PBEsol + spin-orbit coupling run on yuanjiangite (AuSn) finished: ρa(300 K) = 11 μΩ cm, ρc(300 K) = 15 μΩ cm [lab value: resistivity = 10 μΩ cm (nickel arsenide structure, 298 K, approximate), resistivity = 11.1 μΩ cm (298 K)]
DFT-r2SCAN run on C11b Ti₂Pd finished: ρa(300 K) = 14 μΩ cm, ρc(300 K) = 20 μΩ cm
DFT-r2SCAN run on Ba2IrCu (R3m) finished: ρa(300 K) = 28 μΩ cm, ρc(300 K) = 15 μΩ cm